Calculated properties

Co5Rh in Cmmm by r²SCAN => unit-cell volume 138.1 Å³, number of formula units Z 2
NbZr2ScC4 in Imma by r2SCAN+rVV10 => unit cell volume (Z = 4) 394.6 Å³
MoGaO4F in P4/nmm by GGA-PBEsol => conventional cell volume (14 atoms) 183.7 Å³
VAuO3 in R-3 by GGA-PBEsol => conventional cell volume (hexagonal axes, 30 atoms) 355.1 Å³, volume per atom 11.84 Å³
SnPbSe2 in R3m by PET-MAD-S 1.6 (machine-learned potential) => volume of the conventional unit cell (hexagonal axes) 359.3 Å³, number of formula units Z 3
Mo3Ti3C4N2 in P4mm by HISS => unit cell volume 117.2 Å³, number of atoms in the cell 12
CeB4 in P4/mbm by HSE => unit cell volume 215.4 Å³, number of formula units Z 4
ZnRh2SnO6 in Cm by r2SCAN+rVV10 => unit cell volume 902.4 Å³, number of formula units Z 8
In2AgLiSe4 in I-4 by PET-OMAD-S (machine-learned potential) => volume of the unit cell 424.7 Å³, number of atoms in the cell 16, volume per atom 26.54 Å³
Al8Cu4Th in I4/mmm by r²SCAN => unit cell volume 400.9 Å³, number of atoms in the cell 26
tin(IV) fluoride (SnF4) in I4/mmm by rVV10 => volume of the conventional unit cell 134.6 Å³, number of formula units Z 2, volume per atom 13.46 Å³
iron (Fe) in I4/mmm by AM05 => conventional cell volume (2 atoms) 20.14 Å³
Sm3WO9B in P63 by r²SCAN => volume of the conventional unit cell (Z = 2) 350.6 Å³, volume per atom 12.52 Å³
PtPd3 in Pmm2 by r²SCAN => volume of the unit cell (Z = 1) 60.40 Å³
BaSbO3 in Fm-3m by r²SCAN => cell volume (Z = 8) 610.8 Å³
Ga2Rh3Nb in P4/mmm by HSEsol => cell volume V 82.58 Å³, number of atoms in the cell 6
GaInSb2 in P3m1 by PET-OMAD-S (machine-learned potential) => volume of the conventional unit cell 126.2 Å³, number of atoms in the cell 4, volume per atom 31.54 Å³
Bi2NbTa in C2 by GGA-PBEsol => unit-cell volume (24 atoms) 545.3 Å³
Ga3PSe3 in C2221 by r²SCAN => unit-cell volume 659.7 Å³, number of atoms in the cell 28
Au3Pt2Ba in Cmmm by r2SCAN+D3(BJ)-ATM => unit cell volume (12 atoms) 248.7 Å³, volume per atom 20.73 Å³
NiRbCsCl5 in Imm2 by r²SCAN => unit cell volume 501.6 Å³, number of atoms in the cell 16, volume per atom 31.35 Å³
δ-niobium nitride by PW91 => volume of the unit cell (8 atoms) 88.58 Å³
zinc titanium nitride (ZnTiN2) in Pmc21 by r²SCAN => unit-cell volume 95.44 Å³, number of formula units Z 2
W2P3N in Cm by r²SCAN => unit cell volume 174.6 Å³, number of atoms in the cell 12, volume per atom 14.55 Å³
Sm2Rh17 in R-3m by GGA-PBE => unit cell volume (hexagonal axes) 917.1 Å³, number of formula units Z 3
SnCu3 in Pm-3m by TPSS => cell volume V 55.86 Å³, number of formula units Z 1
NiCo2Mn3 in Cmmm by PET-OMat-S (machine-learned potential) => cell volume V (12 atoms) 143.1 Å³, volume per atom 11.93 Å³
Li2NbBiO6 in R3 by SevenNet-l3i5 (machine-learned potential) => volume of the conventional unit cell (hexagonal axes) 371.6 Å³, number of formula units Z 3
AlBaAs2O8 in P-3m1 by r²SCAN => unit cell volume 177.5 Å³, number of atoms in the cell 12
HfGeTi2O8 in P3 by PBEsol+U => unit cell volume 296.0 Å³, number of formula units Z 1
CoAcNaO4 in P21/m by r2SCAN+U => unit cell volume 255.9 Å³, number of atoms in the cell 14, volume per atom 18.28 Å³
defect chalcopyrite zinc gallium selenide by r²SCAN => unit cell volume 338.9 Å³, number of atoms in the cell 14